* ilmenite FeTiO3 [R-3]: r2SCAN+U, at 300 K with vibrations conventional cell volume (hexagonal axes) 322.2 Å³, number of formula units Z 6, volume per atom 10.74 Å³
* tetragonal ReCaBa2O6: SCAN+rVV10 conventional cell volume (Z = 2) 290.9 Å³, volume per atom 14.55 Å³
* barium gold indium oxide (Ba2AuInO4) [P4/mmm, tetragonal]: r2SCAN conventional cell volume (8 atoms) 147.7 Å³, volume per atom 18.46 Å³
* tetragonal thallium indium selenide: r2SCAN+rVV10 conventional cell volume (16 atoms) 445.6 Å³